Calculated properties

Within r²SCAN, Sc₄Mg₃Rh in No. 123 (remark: metallic, and in good metals electrons carry most of the heat) is found to have a Pugh's ductility index (B/G) of 2.49, a longitudinal sound velocity of 5.10 km/s, a vt of 2.61 km/s, an average acoustic velocity of 2.92 km/s, a Debye characteristic temperature of 313 K and a κ_min of 0.74 W/(m K).